Calculated properties

Ce₃Ni₂Si₈ (Cmmm, #65) was studied in r2SCAN, where its electron occupation of the 5d subshell per cerium atom equals 2.4, its centre of gravity of the occupied Ce 5d states with respect to the Fermi energy equals -3.29 eV, its electron occupation of the 4f subshell per cerium atom equals 1.2, its centre of gravity of the occupied Ce 4f states with respect to the Fermi energy equals -0.51 eV, its electron occupation of the 3d subshell per nickel atom equals 8.9 and its centre of gravity of the occupied Ni 3d states with respect to the Fermi energy equals -2.90 eV.